Simulation summary

Sc₂TeSe₂ (Immm) by a photovoltaic cell's simulation (drift-diffusion, with HSE06's gap and AMSET on r2SCAN's bands) → photovoltaic efficiency η under lamplight 5.88 %, FF under lamp light 66 %, Jsc/Pin under the lamp 221 mA/W, open-circuit voltage under lamp illumination 0.40 V